compound  symmetry  method  result
TiVCAs  P-6m2  r2SCAN  energy above hull 7 meV/atom; cohesive energy 5.79 eV/atom; states at Fermi level 0.33 per eV per atom; unenhanced Sommerfeld coefficient 3.12 mJ/(mol K²); density 6.19 g/cm³
Ru$_{5}$Al$_{4}$Sn  P4/mmm  r2SCAN  energy above hull 22 meV/atom; cohesive energy 5.48 eV/atom; states at Fermi level 0.67 per eV per atom; unenhanced Sommerfeld coefficient 15.8 mJ/(mol K²); density 8.76 g/cm³; formation energy with spin-orbit coupling -0.570 eV/atom
Sr3Ca4  Immm  r2SCAN  energy above hull 25 meV/atom; cohesive energy 1.94 eV/atom; states at Fermi level 1.07 per eV per atom; unenhanced Sommerfeld coefficient 17.71 mJ/(mol K²); density 2.06 g/cm³
TiSnTe$_{3}$  Pnma  r2SCAN+rVV10  energy above hull 40 meV/atom; cohesive energy 3.75 eV/atom; states at Fermi level 0.11 per eV per atom; unenhanced Sommerfeld coefficient 1.30 mJ/(mol K²); density 6.02 g/cm³; formation energy with spin-orbit coupling -0.566 eV/atom